DFT results

Crystal; Symmetry; Case; Theory; Result
CoCaOS; P63mc; -; r²SCAN and HSE06; static relative permittivity 10
VK5O4F2; Amm2; -; r2SCAN; m_h* along a 2.9 m0
Ti3La4O12; R-3; -0.8% (0001) biaxial strain; r2SCAN; electron effective mass m* 1.83 m0
Li2SnSe3·7H2O; P-1; -; HSE06; calculated electronic band gap 3.0 eV